DFT results

- InAuEu (No. 62), neutral Au vacancy, Au-rich: r2SCAN E_f 1.88 eV